DFT results

perovskite OsNaO3, at T = 300 K
functional: r2SCAN
ω at 50% κph accumulation (100 nm grains): 99 cm-1
ω at 90% κph accumulation (100 nm grains): 256 cm-1

ScLu3O6 (space group R-3, no. 148), at T = 600 K
functional: r2SCAN
ω at 50% κph accumulation (100 nm grains): 64 cm-1
ω at 90% κph accumulation (100 nm grains): 134 cm-1